According to DFT (r2SCAN), MgBe$_{8}$C$_{3}$N$_{2}$ [P$\bar{3}$m1] has a unit-cell volume (14 atoms) of 98.70 Å³. According to rev-vdW-DF2, CaSbSe$_{2}$F [P4/nmm] has a unit-cell volume of 226.9 Å³, a number of atoms in the cell of 10 and a volume per atom of 22.69 Å³. According to DFT (r2SCAN), rock-salt ZrN has a unit-cell volume (Z = 4) of 96.55 Å³. At the MACE-MPA-0 (machine-learned potential) level, MgCd$_{2}$HgTe$_{4}$ [P$\bar{4}$2m] shows a unit-cell volume (8 atoms) of 291.2 Å³ and a volume per atom of 36.40 Å³. According to DFT-PBEsol, MgV2O6 [C2/m] (remark: doubtful) has a unit-cell volume of 236.9 Å³ and a number of formula units Z of 2. At the DFT (r2SCAN) level, langasite-type Sr$_{3}$Al$_{3}$TaSi$_{2}$O$_{14}$ shows a unit-cell volume (23 atoms) of 293.9 Å³. According to DFT (r2SCAN), InAlO$_{3}$ [R$\bar{3}$] has a unit-cell volume (hexagonal axes, Z = 6) of 315.3 Å³. At the DFT (r2SCAN) level, dreyerite (BiVO$_{4}$) shows a unit-cell volume (24 atoms) of 343.7 Å³ and a volume per atom of 14.32 Å³.